| Crystal | Symmetry | Method | Result |
|---|---|---|---|
| Zr2BiSb3 | P21/m | r²SCAN | E_form -0.56 eV per atom |
| rock salt YbTe | - | PBE | density ρ 7.98 g/cm3; energy above the lowest-energy combination of other phases -358 meV atom⁻¹; E_coh 3.59 eV per atom; DOS at the Fermi level 0.44 per eV per atom |